First-principles data

crystal	space group	functional	remark	result
YAgSn	P-62m, No. 189	PET-OMAD-S (machine-learned potential)	-	cell volume (Z = 3) 204.1 Å³; volume per atom 22.67 Å³
Li2AgVS3Se	Cm, No. 8	r²SCAN	doubtful: two programs disagree under PBEsol	cell volume (Z = 2) 424.5 Å³; volume per atom 26.53 Å³
rock-salt strontia	-	HSE06+D3	-	volume of the conventional unit cell (Z = 4) 131.8 Å³
TiWCu	P4/nmm	r2SCAN+D3(BJ)	-	cell volume 85.97 Å³; number of formula units Z 2
Gd2Ru3Pt	R-3m, No. 166	GGA-PBEsol	-	unit-cell volume (hexagonal axes) 316.7 Å³; number of formula units Z 3
CuPd3	Pm-3m, No. 221	GGA-PBE	-	unit cell volume (Z = 1) 58.26 Å³; volume per atom 14.57 Å³
AlH2F	P4/mmm, No. 123	GGA-PBEsol	-	unit cell volume 41.90 Å³; number of formula units Z 1
ScIn2S4	Imma, No. 74	r2SCAN+SOC	-	unit cell volume 653.1 Å³; number of atoms in the cell 28
SrMgSe4	I222, No. 23	MACE-MPA-0 (machine-learned potential)	-	unit cell volume (12 atoms) 320.3 Å³; volume per atom 26.69 Å³
Mg6SSe2Te3	Pm	r²SCAN	-	cell volume V 348.9 Å³; number of formula units Z 1
MgLaIrGe2	I-4m2, No. 119	GGA-PBEsol	-	conventional cell volume (10 atoms) 192.1 Å³
CSi3	P-3m1, No. 164	GFN1-xTB (tight binding)	-	volume of the unit cell 130.3 Å³; number of formula units Z 2
V2GaC	R-3m	r²SCAN	-	unit cell volume (hexagonal axes, 12 atoms) 143.0 Å³
C8H4N2Se2	P21/c	rVV10	-	cell volume 392.5 Å³; number of atoms in the cell 32; volume per atom 12.27 Å³
SnC3Si12	P3m1	MACE-MPA-0 (machine-learned potential)	-	cell volume V (Z = 1) 274.0 Å³; volume per atom 17.13 Å³
ordered Al0.375In0.375Ga0.25P0.25As0.75	Cm, No. 8	GGA-PBEsol	-	unit cell volume (32 atoms) 769.0 Å³; volume per atom 24.03 Å³